Simulation summary

Formula & Space group & Case & Functional & Remark & Result \\
\hline
tetragonal Th2Pt4BeSi3 & P-4m2 & - & DFT (r2SCAN) & - & states at Fermi level with spin-orbit coupling 0.50 per eV per atom \\
NaSrRuO4 & I4mm & - & hybrid DFT (HSE06) & - & computed least direct gap 1.91 eV \\
trigonal Ba6PdPtIn & P312 & - & DFT (r2SCAN) & - & permittivity at 633 nm (ε1) -7.0; permittivity at 633 nm (ε2) 9.6 \\
monoclinic Ba2Al2Bi3 & C2/m & - & r2SCAN+rVV10 & - & electrons per atom (filled shells, Ba 5p) 6.0; band centre from the Fermi level (filled shells, Ba 5p) -14.15 eV; electrons per atom (filled shells, Al 3p) 1.9; electrons per atom (filled shells, Bi 6s) 1.7; band centre from the Fermi level (filled shells, Bi 6s) -10.97 eV; electrons per atom (filled shells, Bi 6p) 4.0 \\
amorphous indium zinc oxide (In0.75Zn0.25O1.375) & - & - & r2SCAN with HSE06's shift & a learned potential made the glass & refractive index at 633 nm 2.168 \\
BaHgSnTe4 & Fdd2 & (101) surface & r2SCAN+rVV10 & - & surface energy 0.5 J/m2 \\
tetragonal AgCuF3 & I4/mmm & - & hybrid DFT (HSE06) & - & computed band gap 2.7 eV \\
monoclinic Rb2DyErSe4 & P2/m & - & r2SCAN+rVV10 & 4f levels left out & computed least direct gap 2.24 eV \\
KYO2 & R-3m & - & r2SCAN+U & - & density 4.15 g/cm³ \\
trigonal RbCuGa2Cl8 & P-3 & - & r2SCAN+rVV10 & - & energy above hull 17 meV/atom; cohesive energy 3.26 eV/atom; density 3.20 g/cm³ \\
monoclinic BaVO2(PO4) & P21/c & - & DFT (r2SCAN) & - & energy above hull 0.0 meV/atom; cohesive energy 5.84 eV/atom; density 4.21 g/cm³ \\
Y4GaN3 & P63/mmc & - & DFT (r2SCAN) & - & resistivity times mean free path along worst axis 293 ×10⁻¹⁶ Ω m² \\
orthorhombic ordered CdTe0.75Se0.25 & Pmm2 & at 300 K & r2SCAN+rVV10 & - & lattice thermal conductivity 3.8 W/(m K); isotopically pure lattice thermal conductivity 3.8 W/(m K); lattice thermal conductivity in 100 nm grains 1.8 W/(m K); lattice thermal diffusivity 3.1 mm²/s; isochoric heat capacity 1.22 MJ/(m³ K); heat capacity weighted anharmonic linewidth percent of frequency 3.1 \\
monoclinic CuHg2Be2GaTe6 & C2 & - & hybrid DFT (HSE06) & - & computed band gap 1.5 eV \\
hexagonal Ba2Zn2Sb2O & P63/mmc & - & r2SCAN with spin–orbit coupling & The undoped crystal's own electrons and holes change the coefficient by 10 μV/K or more up to 10¹⁹ per cm³ at 900 K, and the second set's often at heavier doping and lower temperature too. Those values hang on the gap, and on giving electrons and holes the same relaxation time. r2SCAN usually makes a gap too narrow. HSE06 gives these bands a gap of 0.85 eV & undoped Seebeck coefficient with scattering by density of states (600 K) 406 μV/K; undoped Seebeck coefficient with scattering by density of states (900 K) 227 μV/K \\
MgIr3Si7 & R-3c & (10-11) surface, ending in half a plane of IrSi over Si, Si, IrSi and Mg & DFT (r2SCAN) & - & tensile surface stress averaged over directions 1.2 N/m \\